DFT results

- K2BeF4 (Pnma): r2SCAN dE_g/dP 182 meV/GPa, calculated derivative of the band gap with respect to ln V -6.46 eV, calculated a_V (lowest direct gap) -6.46 eV, inverse volume compressibility 35.5 GPa
- Fd-3m HfW2(111)/R-3 MgPSe3(0001) stack: r²SCAN+rVV10 with HSE06 band edges (remark: this method failed a lab check: a barrier's change between two metals on one substrate) electron barrier height 1.05 eV, hole barrier height 1.95 eV